Simulation summary

AlInP2 in No. 26 was studied in DFT (r2SCAN), where its least direct gap in r2SCAN, from whose bands the model starts equals 2.05 eV. Experimentally, Al0.5In0.5P (alloy, F-43m) has a smallest direct gap of 2.61 eV (film, 6e+17 carriers per cm³, p-type cladding layer in laser structure, photoreflectance).